First-principles data

Compound, Symmetry, Functional, mh* along b [mₑ], m* of holes at 12° from the a-axis [mₑ], Hole eff. mass (12° from ab-plane normal) [mₑ]
claudetite II (As2O3), P21/c, r2SCAN+rVV10, 1.3, 1.9, 2.3